Formula  Space group  System  Functional  Result
Ba2MgBiSb  Cmc2_1, no. 36  C substitutional on Sb  r2SCAN+rVV10 with HSE06 band edges  number of unpaired electrons in the +1 charge state 2; number of unpaired electrons in the 0 charge state 1; number of unpaired electrons in the -1 charge state 0.00
La2CuAlO6  R-3, no. 148  -  HSE  calculated band gap Eg 2.4 eV